| compound | space group | theory | remark | result |
|---|---|---|---|---|
| SrCaB₄C₄ | I422 | HSE06 | - | cell volume V 225.4 Å³; number of atoms in the cell 20 |
| Mo2O5 | P4/n | r²SCAN+U | - | volume of the unit cell (14 atoms) 191.2 Å³ |
| YCoGe | Pnma | r2SCAN | - | unit cell volume 214.4 Å³; number of atoms in the cell 12; volume per atom 17.87 Å³ |
| In₅AlAs₃P₃ | P3m1 | LDA | - | unit cell volume 304.1 Å³; number of atoms in the cell 12 |
| Sr₂ZrSnO₆ | C2/m | PBE | - | cell volume (20 atoms) 283.9 Å³; volume per atom 14.20 Å³ |
| orthorhombic LaTiO₃ | Pnma | r²SCAN+U | - | volume of the unit cell (20 atoms) 252.2 Å³; volume per atom 12.61 Å³ |
| AuBiPI | R3m | LDA | - | volume of the unit cell (hexagonal axes, 12 atoms) 318.4 Å³ |
| FeCoMn | Pnma | PBEsol | - | conventional cell volume 119.3 Å³; number of formula units Z 4 |
| LiDyPdBi | F-43m | r2SCAN | - | unit-cell volume 325.4 Å³; number of atoms in the cell 16 |
| MgAg₂SnSe₄ | C2/m | PBE | - | unit-cell volume (Z = 2) 360.1 Å³ |
| Hf₂ZrSi₂ | P4/mbm | r2SCAN | - | cell volume (10 atoms) 181.9 Å³ |
| Au₃CoNi₂O₆ | C2/m | PBEsol | not the ground state | volume of the conventional unit cell 264.7 Å³; number of formula units Z 2; volume per atom 11.03 Å³ |
| K₂ClBr | P4/mmm | PBE | - | cell volume V 122.3 Å³; number of atoms in the cell 4 |
| CsHo3Te5 | Pnma | r²SCAN+rVV10 | - | volume of the unit cell (Z = 4) 1328 Å³; volume per atom 36.88 Å³ |
| BaZnOS | Cmcm | LDA | - | volume of the conventional unit cell (Z = 4) 296.9 Å³ |
| SrMgAl₄ | P6/mmm | PET-MAD-S 1.6 (machine-learned potential) | - | volume of the conventional unit cell (Z = 1) 134.1 Å³ |